First-principles data

DFT-r2SCAN run on Pd2Ag2Au7 in Immm finished: calculated band gap with spin-orbit coupling = 0.00 eV
DFT-r2SCAN run on ScZrS2 in R3m finished: states at the Fermi level = 0.69 per eV per atom
r²SCAN shifted to the HSE06 gap run on La3MnInS7 in P63 finished: refractive index at 589 nm (across c) = 2.59, refractive index at 589 nm (along c) = 2.62
r²SCAN+rVV10 run on melt-quenched amorphous indium-germanium-tellurium (12 at.% In, 17 at.% Ge and 71 at.% Te) (remark: a learned potential made the glass; its conductivities tend to be high) finished: Cahill-Pohl minimum thermal conductivity at 300 K = 0.24 W/(m K), Cahill-Pohl minimum thermal conductivity at high temperature = 0.25 W/(m K), longitudinal speed of sound = 2.28 km/s, transverse speed of sound = 1.22 km/s
r²SCAN+rVV10 run on YMgScSe4 in Imma finished: bulk over shear modulus = 2.78, longitudinal sound speed = 4.57 km/s, transverse sound speed = 2.25 km/s, mean sound speed = 2.53 km/s, Debye temperature = 254 K, minimum lattice thermal conductivity = 0.57 W/(m K)
r²SCAN+rVV10 run on MgHgSn2P4 in I-4, calculated at 300 K finished: frequency below which heat is carried in 100 nm grains (50%) = 66 cm-1, frequency below which heat is carried in 100 nm grains (90%) = 124 cm-1
r²SCAN+rVV10 run on melt-quenched amorphous Hf27.8Al6.8La3O46.8N15.6 (remark: a learned potential made the glass) finished: density = 8.514 g/cm³, Young's modulus = 144 GPa, mean coordination of the cations = 5.80, mean bond length = 2.120 Å, formation energy = -3.11 eV/atom
r²SCAN+U run on Tl3CuCd2F9 in C2/m finished: calculated band gap = 2.46 eV